First-principles data

When Co at infinite dilution in ordered Ta2.5Nb0.5C2 (space group C2/m) is calculated with DFT (r2SCAN), the heat of solution of Co is 1.93 eV, the heat of solution of Co at saturation is 1.93 eV and the change of volume by one atom of Co is -3.9 Å³.